DFT results

Crystal	Symmetry	Method	Result
hexagonal YAgGe	P63mc	r²SCAN	volume of the conventional unit cell (Z = 2) 126.4 Å³; volume per atom 21.07 Å³
monoclinic SbAl2PAs2	Cm	LDA	volume of the conventional unit cell 282.0 Å³; number of formula units Z 2; volume per atom 23.50 Å³
half-Heusler ZrRhSb	-	PBEsol+SOC	volume of the conventional unit cell 244.5 Å³; number of atoms in the cell 12; volume per atom 20.38 Å³
monoclinic C5H9LiO2	P21/c	r2SCAN+rVV10	volume of the conventional unit cell (Z = 4) 572.6 Å³; volume per atom 8.420 Å³
monoclinic Cu2HfSe3	P21/m	MACE-MPA-0+D3(BJ) (machine-learned potential)	volume of the conventional unit cell (Z = 2) 245.6 Å³
rhombohedral Rb2RuOs3O12	R-3m	r²SCAN	volume of the conventional unit cell (hexagonal axes, 54 atoms) 774.4 Å³; volume per atom 14.34 Å³
rhombohedral Cs2Al2S3O	R-3m	GGA-PBE	volume of the conventional unit cell (hexagonal axes, Z = 3) 687.6 Å³; volume per atom 28.65 Å³
La2MgH4O2	I4/mmm	r²SCAN	volume of the conventional unit cell (18 atoms) 259.6 Å³; volume per atom 14.42 Å³
monoclinic Hf3PtS8	P2/m	SevenNet-l3i5+D3(BJ) (machine-learned potential)	volume of the conventional unit cell 248.4 Å³; number of atoms in the cell 12; volume per atom 20.70 Å³
orthorhombic Sr14Ge11N6	Pmmn	r2SCAN+rVV10	volume of the conventional unit cell 1502 Å³; number of atoms in the cell 62
orthorhombic MnMoCl5	C2221	r2SCAN+U+rVV10	volume of the conventional unit cell 695.8 Å³; number of formula units Z 4
CaClI	C2/m	rVV10	volume of the conventional unit cell 408.5 Å³; number of formula units Z 4
monoclinic CoAlB	C2/m	r²SCAN	volume of the conventional unit cell (Z = 48) 1437 Å³; volume per atom 9.980 Å³
cubic HfMoCo4	F-43m	PET-OMat-S (machine-learned potential)	volume of the conventional unit cell (Z = 4) 305.4 Å³
monoclinic KLi2LuSb2	C2/m	GGA-PBEsol	volume of the conventional unit cell 312.3 Å³; number of formula units Z 2
rhombohedral GeAs2S2Te2	R3m	rev-vdW-DF2	volume of the conventional unit cell (hexagonal axes, Z = 3) 499.0 Å³
orthorhombic C5H7Br2N5	Pnma	HSE06+D3	volume of the conventional unit cell 900.2 Å³; number of atoms in the cell 76
orthorhombic Sr2Fe2O5	Fmmm	r²SCAN	volume of the conventional unit cell 978.5 Å³; number of formula units Z 8
tetragonal Al2PSb	P-4m2	GGA-PBE	volume of the conventional unit cell 100.6 Å³; number of formula units Z 1
monoclinic BiS2	P21	r2SCAN+rVV10	volume of the conventional unit cell (12 atoms) 287.5 Å³
cubic Hf2TaCo20B6	Fm-3m	r²SCAN	volume of the conventional unit cell 1186 Å³; number of atoms in the cell 116
tetragonal Au4PbGe	I-4m2	r²SCAN	volume of the conventional unit cell 247.6 Å³; number of atoms in the cell 12; volume per atom 20.63 Å³
tetragonal GaAl4P5	I-4m2	GGA-PBEsol	volume of the conventional unit cell 408.0 Å³; number of formula units Z 2
Mg2FeO2(BO3) ludwigite	-	r2SCAN+U	volume of the conventional unit cell (36 atoms) 343.1 Å³